Calculated properties

Compound  Symmetry  Method  Result
Al₄TaN₅  No. 156  r2SCAN  volume of the conventional unit cell 105.1 Å³; number of atoms in the cell 10
cubic perovskite BaNbO₃  No. 221  LAK  conventional cell volume 72.59 Å³; number of atoms in the cell 5; volume per atom 14.52 Å³
Nb₂MoIn  No. 139  r2SCAN  cell volume (16 atoms) 310.2 Å³
Li₄SnO₄  No. 12  r2SCAN  volume of the unit cell (18 atoms) 194.9 Å³
Sr₂CdNpO₆  No. 14  r²SCAN+U  unit cell volume 296.6 Å³; number of atoms in the cell 20
LaPO₄ (lanthanum phosphate)  No. 88  rev-vdW-DF2  unit-cell volume 296.1 Å³; number of formula units Z 4
Sr₂SnTiO₆  No. 123  PET-MAD-S 1.6 (machine-learned potential)  conventional cell volume (10 atoms) 127.0 Å³
La₂NBi  No. 129  r2SCAN  volume of the unit cell (8 atoms) 223.3 Å³; volume per atom 27.91 Å³